First-principles data

Calculations on tetragonal ordered In$_{2.5}$Ga$_{0.5}$S$_{4}$ (I$\bar{4}$) with r²SCAN yield a phonon entropy at 50 K of 39.2 J/(mol K), a phonon entropy at 100 K of 98.0 J/(mol K), a phonon entropy at 200 K of 190.4 J/(mol K), a phonon entropy at 298 K of 253.4 J/(mol K), a phonon entropy at 600 K of 371.7 J/(mol K) and a phonon entropy at 1000 K of 459.9 J/(mol K). Calculations on orthorhombic CaMgAu (Pnma) with r²SCAN yield a phonon entropy at 50 K of 17.1 J/(mol K), a phonon entropy at 100 K of 45.6 J/(mol K), a phonon entropy at 200 K of 87.9 J/(mol K), a phonon entropy at 298 K of 115.8 J/(mol K), a phonon entropy at 600 K of 166.8 J/(mol K) and a phonon entropy at 1000 K of 204.9 J/(mol K). With r²SCAN, we obtain for orthorhombic calcium tetraborate (CaB$_{4}$O$_{7}$) (Pmn2$_{1}$) a phonon entropy at 50 K of 4 J/(mol K), a phonon entropy at 100 K of 19 J/(mol K), a phonon entropy at 200 K of 65 J/(mol K), a phonon entropy at 298 K of 114 J/(mol K), a phonon entropy at 600 K of 252 J/(mol K) and a phonon entropy at 1000 K of 384 J/(mol K). In experiments on CaB4O7 (P21/c), the standard entropy is 32.2 cal/(mol K) (298 K, crystalline). Calculations on rhombohedral zinc tin diarsenide (ZnSnAs$_{2}$) (R3m) with r2SCAN+rVV10 yield a phonon entropy at 50 K of 22.0 J/(mol K), a phonon entropy at 100 K of 56.4 J/(mol K), a phonon entropy at 200 K of 110.8 J/(mol K), a phonon entropy at 298 K of 147.6 J/(mol K), a phonon entropy at 600 K of 215.2 J/(mol K) and a phonon entropy at 1000 K of 266.0 J/(mol K). When ZnSnAs2 (I-42d) is measured, the standard entropy is 163.7 J/(mol K). With r²SCAN, we obtain for ScPtIn (P-62m) a phonon entropy at 50 K of 17.1 J/(mol K), a phonon entropy at 100 K of 47.1 J/(mol K), a phonon entropy at 200 K of 90.6 J/(mol K), a phonon entropy at 298 K of 118.8 J/(mol K), a phonon entropy at 600 K of 170.1 J/(mol K) and a phonon entropy at 1000 K of 208.2 J/(mol K). With r2SCAN+rVV10, we obtain for Ca3MgTe4 (P4/mmm) a phonon entropy at 50 K of 51.2 J/(mol K), a phonon entropy at 100 K of 136.0 J/(mol K), a phonon entropy at 200 K of 254.4 J/(mol K), a phonon entropy at 298 K of 329.6 J/(mol K), a phonon entropy at 600 K of 466.4 J/(mol K) and a phonon entropy at 1000 K of 568.0 J/(mol K). Calculations on α-cristobalite GeO2 (P41212) with r²SCAN yield a phonon entropy at 50 K of 5.7 J/(mol K), a phonon entropy at 100 K of 16.8 J/(mol K), a phonon entropy at 200 K of 39.0 J/(mol K), a phonon entropy at 298 K of 57.6 J/(mol K), a phonon entropy at 600 K of 99.9 J/(mol K) and a phonon entropy at 1000 K of 135.3 J/(mol K). As measured, GeO2 (phase not stated) has a standard entropy of 39.7 J/(mol K) (298 K). With r²SCAN, we obtain for rhombohedral Sr$_{5}$Al$_{9}$ (R$\bar{3}$m) a phonon entropy at 50 K of 42 J/(mol K), a phonon entropy at 100 K of 150 J/(mol K), a phonon entropy at 200 K of 335 J/(mol K), a phonon entropy at 298 K of 462 J/(mol K), a phonon entropy at 600 K of 697 J/(mol K) and a phonon entropy at 1000 K of 874 J/(mol K). With r2SCAN+rVV10, we obtain for aluminum chloride (AlCl3) (C2/m) a phonon entropy at 50 K of 8.8 J/(mol K), a phonon entropy at 100 K of 30.4 J/(mol K), a phonon entropy at 200 K of 74.4 J/(mol K), a phonon entropy at 298 K of 107.6 J/(mol K), a phonon entropy at 600 K of 173.2 J/(mol K) and a phonon entropy at 1000 K of 223.2 J/(mol K). Measurements on it find a standard entropy of 110.7 J/(mol K) (298.15 K). Calculations on cubic TiMnNiAl (F$\bar{4}$3m) with r²SCAN yield a phonon entropy at 50 K of 2.0 J/(mol K), a phonon entropy at 100 K of 16.0 J/(mol K), a phonon entropy at 200 K of 56.0 J/(mol K), a phonon entropy at 298 K of 88.4 J/(mol K), a phonon entropy at 600 K of 153.2 J/(mol K) and a phonon entropy at 1000 K of 203.2 J/(mol K). With r²SCAN, we obtain for orthorhombic molybdenum diphosphide (MoP$_{2}$) (Cmc2$_{1}$) a phonon entropy at 50 K of 1.2 J/(mol K), a phonon entropy at 100 K of 9.9 J/(mol K), a phonon entropy at 200 K of 35.7 J/(mol K), a phonon entropy at 298 K of 58.5 J/(mol K), a phonon entropy at 600 K of 105.9 J/(mol K) and a phonon entropy at 1000 K of 142.8 J/(mol K). With r²SCAN, we obtain for orthorhombic silver(I) phosphate (Ag$_{3}$PO$_{4}$) (Pmn2$_{1}$) a phonon entropy at 50 K of 48.0 J/(mol K), a phonon entropy at 100 K of 101.6 J/(mol K), a phonon entropy at 200 K of 180.8 J/(mol K), a phonon entropy at 298 K of 238.4 J/(mol K), a phonon entropy at 600 K of 356.0 J/(mol K) and a phonon entropy at 1000 K of 452.0 J/(mol K). Experiment gives Ag3PO4 (cubic, P-43n) a standard entropy of 258 J/(mol K) (298 K). Calculations on LaRh2Si2 (I4/mmm) with r²SCAN yield a phonon entropy at 50 K of 10.5 J/(mol K), a phonon entropy at 100 K of 42.0 J/(mol K), a phonon entropy at 200 K of 100.5 J/(mol K), a phonon entropy at 298 K of 143.5 J/(mol K), a phonon entropy at 600 K of 226.0 J/(mol K) and a phonon entropy at 1000 K of 288.5 J/(mol K). With r²SCAN, we obtain for orthorhombic SrCuCrS$_{3}$ (Cmcm) a phonon entropy at 50 K of 15.6 J/(mol K), a phonon entropy at 100 K of 55.8 J/(mol K), a phonon entropy at 200 K of 129.6 J/(mol K), a phonon entropy at 298 K of 182.4 J/(mol K), a phonon entropy at 600 K of 282.6 J/(mol K) and a phonon entropy at 1000 K of 358.2 J/(mol K). With r²SCAN, we obtain for tetragonal Mn$_{5}$B$_{3}$ (I4/mcm) a phonon entropy at 50 K of 2.4 J/(mol K), a phonon entropy at 100 K of 21.6 J/(mol K), a phonon entropy at 200 K of 80.0 J/(mol K), a phonon entropy at 298 K of 134.4 J/(mol K), a phonon entropy at 600 K of 253.6 J/(mol K) and a phonon entropy at 1000 K of 351.2 J/(mol K). With r²SCAN, we obtain for NiB (Cmcm) a phonon entropy at 50 K of 1.0 J/(mol K), a phonon entropy at 100 K of 6.8 J/(mol K), a phonon entropy at 200 K of 21.2 J/(mol K), a phonon entropy at 298 K of 34.2 J/(mol K), a phonon entropy at 600 K of 63.6 J/(mol K) and a phonon entropy at 1000 K of 87.8 J/(mol K). As measured, it has a standard entropy of 30.1 J/(mol K) (298 K).